Calculated properties

1. monoclinic C₃₄H₁₈O₂ (space group No. 5): r2SCAN+rVV10 DOS effective mass m_d* of the conduction band 10 m_e, effective conduction band density of states (300 K) 8.3e+20 cm^-3, energy offset of the second conduction band from the first 0.00 eV, hole mass 4.4 m_e, density of states effective mass of holes 7.4 m_e, 300 K effective density of valence-band states N_V 5e+20 cm^-3
2. tetragonal intermetallic SrRhPtSn₂ (space group No. 129): r2SCAN 5p orbital population per Sn atom (occupied states) 2.9, centroid of the occupied Sn 5p PDOS (E_F = 0) -3.21 eV
3. Co3Ir (space group I4/mmm): r2SCAN + SOC magnetocrystalline anisotropy constant 4.47 MJ/m³, MAE 0.45 meV per magnetic atom, anisotropy field B_a 6.8 T, dimensionless magnetic hardness (κ) 1.44, theoretical maximum energy product 540 kJ/m³, magnetic polarization J (spin only) 1.65 T
4. orthorhombic barium magnesium telluride BaMgTe₂ (space group No. 62), Te interstitial (Teᵢ), Δμ at the growth limit of lowest defect ΔH_f: r2SCAN+rVV10 with HSE06 band edges (remark: further charges may be stable) formation energy E_f of the defect with charge 0 for a Fermi level at the top of the valence band 1.15 eV, formation energy E_f of the defect with charge -1 for a Fermi level at the top of the valence band 2.77 eV, formation energy E_f of the defect with charge -2 for a Fermi level at the top of the valence band 4.47 eV